Computed values

formula & symmetry & functional & result \\
\hline
C15 Al$_{2}$Ca & No. 227 & DFT (r2SCAN) & phonon-limited resistivity at 300 K along the best direction in r2SCAN 10.12 μΩ cm; ratio of the highest to the lowest resistivity by direction in r2SCAN 1; phonon-limited resistivity at 77 K by Ziman's formula in r2SCAN 0.99 μΩ cm; rise of the phonon-limited resistivity with temperature at 300 K 0.39 % per K; Drude lifetime of the electrons at 300 K in r2SCAN 13.4 fs; plasma energy in r2SCAN 6.01 eV \\
tetragonal SnCdY & No. 139 & DFT (r2SCAN) & phonon-limited resistivity at 300 K along the best direction in r2SCAN 13.89 μΩ cm; ratio of the highest to the lowest resistivity by direction in r2SCAN 2.7; phonon-limited resistivity at 77 K by Ziman's formula in r2SCAN 3.26 μΩ cm; rise of the phonon-limited resistivity with temperature at 300 K in r2SCAN 0.351 % per K; Drude lifetime of the electrons at 300 K 20.4 fs; plasma energy in r2SCAN 3.70 eV \\
hexagonal BeHf$_{2}$SiTe & No. 187 & DFT (r2SCAN) & phonon-limited resistivity at 300 K along the best direction in r2SCAN 19.11 μΩ cm; ratio of the highest to the lowest resistivity by direction in r2SCAN 1.1; phonon-limited resistivity at 77 K by Ziman's formula in r2SCAN 2.93 μΩ cm; rise of the phonon-limited resistivity with temperature at 300 K 0.39 % per K; Drude lifetime of the electrons at 300 K in r2SCAN 31.4 fs; plasma energy in r2SCAN 2.81 eV \\
rhombohedral AlPtO$_{2}$ & No. 166 & DFT (r2SCAN) & phonon-limited resistivity at 300 K along the best direction in r2SCAN 3.18 μΩ cm; ratio of the highest to the lowest resistivity by direction in r2SCAN 150.51; phonon-limited resistivity at 77 K by Ziman's formula in r2SCAN 0.82 μΩ cm; rise of the phonon-limited resistivity with temperature at 300 K in r2SCAN 0.363 % per K; Drude lifetime of the electrons at 300 K 43.8 fs; plasma energy in r2SCAN 4.85 eV \\
fluorite-type ScH$_{2}$ & No. 225 & DFT (r2SCAN) & phonon-limited resistivity at 300 K along the best direction in r2SCAN 14.77 μΩ cm \\
hexagonal Cu$_{2}$Sr & No. 191 & DFT (r2SCAN) & phonon-limited resistivity at 300 K along the best direction in r2SCAN 6.48 μΩ cm; ratio of the highest to the lowest resistivity by direction in r2SCAN 1.92; phonon-limited resistivity at 77 K by Ziman's formula in r2SCAN 1.45 μΩ cm; rise of the phonon-limited resistivity with temperature at 300 K in r2SCAN 0.35 % per K; Drude lifetime of the electrons at 300 K in r2SCAN 23.0 fs; plasma energy in r2SCAN 5.25 eV \\
LiScPd3 & Cmmm & DFT (r2SCAN) & phonon-limited resistivity at 300 K along the best direction in r2SCAN 5.99 μΩ cm; ratio of the highest to the lowest resistivity by direction in r2SCAN 1.43; phonon-limited resistivity at 77 K by Ziman's formula in r2SCAN 1.11 μΩ cm; rise of the phonon-limited resistivity with temperature at 300 K in r2SCAN 0.369 % per K; Drude lifetime of the electrons at 300 K in r2SCAN 30.8 fs; plasma energy in r2SCAN 4.67 eV \\
tetragonal Mo$_{2}$NbGe & No. 131 & DFT (r2SCAN) & phonon-limited resistivity at 300 K along the best direction in r2SCAN 21.06 μΩ cm; ratio of the highest to the lowest resistivity by direction in r2SCAN 1.26; phonon-limited resistivity at 77 K by Ziman's formula in r2SCAN 2.59 μΩ cm; rise of the phonon-limited resistivity with temperature at 300 K in r2SCAN 0.379 % per K; Drude lifetime of the electrons at 300 K in r2SCAN 9.5 fs; plasma energy in r2SCAN 4.76 eV \\
hexagonal BeNbB & No. 194 & DFT (r2SCAN) & phonon-limited resistivity at 300 K along the best direction in r2SCAN 10.89 μΩ cm; ratio of the highest to the lowest resistivity by direction in r2SCAN 1.04; phonon-limited resistivity at 77 K by Ziman's formula in r2SCAN 0.76 μΩ cm; rise of the phonon-limited resistivity with temperature at 300 K 0.482 % per K; Drude lifetime of the electrons at 300 K in r2SCAN 51.1 fs; plasma energy in r2SCAN 2.93 eV \\
1H-CaAlSi & P-6m2 & DFT (r2SCAN) & phonon-limited resistivity at 300 K along the best direction in r2SCAN 36.23 μΩ cm \\
MoTc2Al & Fm-3m & DFT (r2SCAN) & phonon-limited resistivity at 300 K along the best direction in r2SCAN 18.02 μΩ cm; ratio of the highest to the lowest resistivity by direction in r2SCAN 1; phonon-limited resistivity at 77 K by Ziman's formula in r2SCAN 2.18 μΩ cm; rise of the phonon-limited resistivity with temperature at 300 K in r2SCAN 0.38 % per K; Drude lifetime of the electrons at 300 K in r2SCAN 11.0 fs; plasma energy in r2SCAN 4.98 eV \\
B2 CdLu & - & DFT (r2SCAN) & phonon-limited resistivity at 300 K along the best direction in r2SCAN 15.65 μΩ cm \\
tetragonal BePt & No. 123 & DFT (r2SCAN) & phonon-limited resistivity at 300 K along the best direction in r2SCAN 5.02 μΩ cm; ratio of the highest to the lowest resistivity by direction in r2SCAN 1.26; phonon-limited resistivity at 77 K by Ziman's formula in r2SCAN 0.99 μΩ cm; rise of the phonon-limited resistivity with temperature at 300 K in r2SCAN 0.384 % per K; Drude lifetime of the electrons at 300 K in r2SCAN 15.8 fs; plasma energy in r2SCAN 7.29 eV \\
tetragonal HfSiTe & No. 129 & DFT (r2SCAN) & phonon-limited resistivity at 300 K along the best direction in r2SCAN 10.97 μΩ cm; ratio of the highest to the lowest resistivity by direction in r2SCAN 18.36; phonon-limited resistivity at 77 K by Ziman's formula in r2SCAN 1.82 μΩ cm; rise of the phonon-limited resistivity with temperature at 300 K in r2SCAN 0.396 % per K; Drude lifetime of the electrons at 300 K in r2SCAN 22.4 fs; plasma energy in r2SCAN 3.70 eV \\
monoclinic La$_{2}$C$_{2}$I & No. 15 & DFT (r2SCAN) & phonon-limited resistivity at 300 K along the best direction in r2SCAN 32.60 μΩ cm; ratio of the highest to the lowest resistivity by direction in r2SCAN 76.60; phonon-limited resistivity at 77 K by Ziman's formula in r2SCAN 13.88 μΩ cm; rise of the phonon-limited resistivity with temperature at 300 K in r2SCAN 0.379 % per K; Drude lifetime of the electrons at 300 K in r2SCAN 8.7 fs; plasma energy in r2SCAN 2.65 eV \\
CaNiGa2 & Cmcm & DFT (r2SCAN) & phonon-limited resistivity at 300 K along the best direction in r2SCAN 13.07 μΩ cm; ratio of the highest to the lowest resistivity by direction in r2SCAN 2.56; phonon-limited resistivity at 77 K by Ziman's formula in r2SCAN 3.03 μΩ cm; rise of the phonon-limited resistivity with temperature at 300 K in r2SCAN 0.356 % per K; Drude lifetime of the electrons at 300 K in r2SCAN 10.9 fs; plasma energy in r2SCAN 5.03 eV \\
Ba2Tl3Sn & P3m1 & DFT (r2SCAN) & phonon-limited resistivity at 300 K along the best direction in r2SCAN 137.58 μΩ cm; ratio of the highest to the lowest resistivity by direction in r2SCAN 1.02; phonon-limited resistivity at 77 K by Ziman's formula 33.10 μΩ cm; rise of the phonon-limited resistivity with temperature at 300 K in r2SCAN 0.34 % per K; Drude lifetime of the electrons at 300 K in r2SCAN 5.0 fs; plasma energy in r2SCAN 2.64 eV \\